At the r2SCAN level, Cr1 Mg1 O6 Pa1 (C2) shows an energy above hull of 150 meV/atom, a cohesive energy of 5.99 eV/atom, a density of 6.33 g/cm³ and a formation energy with spin-orbit coupling of -2.825 eV/atom.
At the r2SCAN+rVV10 level, C₁₃H₈CuN₄O₆ (P-1) shows an energy above hull of 290 meV/atom, a cohesive energy of 5.26 eV/atom and a density of 2.03 g/cm³.
At the r2SCAN+rVV10 level, O1 Se3 Te1 (P1) shows an energy above hull of 111 meV/atom, a cohesive energy of 2.92 eV/atom, a density of 4.94 g/cm³ and a formation energy with spin-orbit coupling of -0.222 eV/atom.
At the r2SCAN level, Mg1 O6 Pu1 Rh1 (P-31c) shows an energy above hull of 66 meV/atom, a cohesive energy of 5.16 eV/atom, a density of 7.43 g/cm³ and a formation energy with spin-orbit coupling of -2.176 eV/atom.
According to r2SCAN, Al1 Cl6 K2 Li1 (Fm-3m) has an energy above hull of 36 meV/atom, a cohesive energy of 3.51 eV/atom and a density of 2.33 g/cm³.
According to r2SCAN, Li3Bi2PuSe6 (C2/m) has an energy above hull of 0.0 meV/atom, a cohesive energy of 3.44 eV/atom, a density of 6.55 g/cm³ and a formation energy with spin-orbit coupling of -1.072 eV/atom.
At the r2SCAN level, Ag3 F6 I2 Ta1 (C2/m) shows an energy above hull of 2 meV/atom, a cohesive energy of 4.11 eV/atom, a density of 5.70 g/cm³ and a formation energy with spin-orbit coupling of -2.071 eV/atom.
According to r2SCAN+rVV10, Cl6 Rb1 Y1 Zn1 (P-31c) has an energy above hull of 45 meV/atom, a cohesive energy of 3.82 eV/atom and a density of 2.78 g/cm³.
At the r2SCAN+U level, Ba6Mo3O14 (P3) shows an energy above hull of 94 meV/atom and a density of 5.28 g/cm³.
At the r2SCAN+rVV10 level, C11H8Cl3HgN3O (P-1) shows an energy above hull of 275 meV/atom, a cohesive energy of 4.82 eV/atom, a density of 2.62 g/cm³ and a formation energy with spin-orbit coupling of -0.171 eV/atom.
At the r2SCAN+rVV10 level, Ag1 Cl8 Na2 Pa1 (P2/m) shows an energy above hull of 60 meV/atom, a cohesive energy of 3.77 eV/atom, a density of 3.37 g/cm³ and a formation energy with spin-orbit coupling of -1.875 eV/atom.
At the r2SCAN+rVV10 level, C₈H₁₁FeO₅ (P2₁/m) shows an energy above hull of 104 meV/atom, a cohesive energy of 4.83 eV/atom and a density of 1.87 g/cm³.
According to r2SCAN+rVV10, BaSrZnTe3 (Pnma) has an energy above hull of 41 meV/atom, a cohesive energy of 3.75 eV/atom, a density of 5.46 g/cm³ and a formation energy with spin-orbit coupling of -1.514 eV/atom.
At the r2SCAN level, RbSbF₆ (rubidium hexafluoroantimonate) (R-3) shows an energy above hull of 0.0 meV/atom, a cohesive energy of 3.86 eV/atom, a density of 4.14 g/cm³ and a formation energy with spin-orbit coupling of -2.783 eV/atom.
According to r2SCAN+U, Na6Mn2V4O15 (P2/c) has an energy above hull of 7 meV/atom and a density of 3.31 g/cm³.
According to r2SCAN, CsB₃O₅ (caesium triborate) (P2₁2₁2₁) has an energy above hull of 0.0 meV/atom, a cohesive energy of 6.31 eV/atom and a density of 3.31 g/cm³. As measured, CsB3O5 (P212121) has a density of 3.39 g/cm³ (orthorhombic, single crystal).
According to r2SCAN+rVV10, KIF (I4/mmm) has an energy above hull of 65 meV/atom, a cohesive energy of 3.00 eV/atom, a density of 3.80 g/cm³ and a formation energy with spin-orbit coupling of -1.911 eV/atom.
According to r2SCAN, Cu1 K2 O8 Se2 (P-1) has an energy above hull of 0.0 meV/atom, a cohesive energy of 3.74 eV/atom and a density of 3.05 g/cm³.
According to r2SCAN+rVV10, C₄H₁₂F₆N₁₀Si (P-1) has an energy above hull of 79 meV/atom, a cohesive energy of 4.45 eV/atom and a density of 1.99 g/cm³.
At the r2SCAN+rVV10 level, Br1 Se2 (C2/m) shows an energy above hull of 23 meV/atom, a cohesive energy of 2.34 eV/atom and a density of 4.74 g/cm³.
According to r2SCAN+rVV10, C₇H₇ClCuNO (P2₁/c) has an energy above hull of 236 meV/atom, a cohesive energy of 4.83 eV/atom and a density of 1.96 g/cm³.
At the r2SCAN+U level, Na3Co3MnO8 (R-3m) shows an energy above hull of 8 meV/atom and a density of 4.75 g/cm³.
According to r2SCAN+rVV10, C6 Fe1 N6 Sn2 (P-3) has an energy above hull of 249 meV/atom, a cohesive energy of 5.58 eV/atom, a density of 3.25 g/cm³ and a formation energy with spin-orbit coupling of 0.212 eV/atom.
According to r2SCAN+rVV10, Cl3 K1 Tl2 (Immm) has an energy above hull of 25 meV/atom, a cohesive energy of 3.14 eV/atom, a density of 4.86 g/cm³ and a formation energy with spin-orbit coupling of -1.488 eV/atom.
According to r2SCAN+U, CaNiPd3O8 (R-3m) has an energy above hull of 1 meV/atom and a density of 5.20 g/cm³.
At the r2SCAN+rVV10 level, C₁₆H₁₃IN₂O (P-1) shows an energy above hull of 240 meV/atom, a cohesive energy of 5.11 eV/atom, a density of 1.85 g/cm³ and a formation energy with spin-orbit coupling of -0.032 eV/atom.
According to r2SCAN+U+rVV10, Cl8 Fe2 Pd1 (C2/m) has an energy above hull of 76 meV/atom and a density of 2.90 g/cm³.
At the r2SCAN+U+rVV10 level, Br9 Cs3 Mo2 (P6₃/mmc) shows an energy above hull of 0.0 meV/atom and a density of 4.63 g/cm³.
According to r2SCAN+rVV10, Cs2Ce2HfSe6 (C2/m) has an energy above hull of 23 meV/atom, a cohesive energy of 4.89 eV/atom, a density of 5.16 g/cm³ and a formation energy with spin-orbit coupling of -1.874 eV/atom.
At the r2SCAN+rVV10 level, NaCa2GaCl6 (R3) shows an energy above hull of 76 meV/atom, a cohesive energy of 3.88 eV/atom and a density of 2.37 g/cm³.
At the r2SCAN+rVV10 level, Br3 Cs1 Zn1 (C2/m) shows an energy above hull of 0.0 meV/atom, a cohesive energy of 2.86 eV/atom and a density of 4.24 g/cm³.
At the r2SCAN+rVV10 level, Ac3 La1 Rb4 S8 (R-3m) shows an energy above hull of 3 meV/atom, a cohesive energy of 4.91 eV/atom, a density of 4.61 g/cm³ and a formation energy with spin-orbit coupling of -2.182 eV/atom.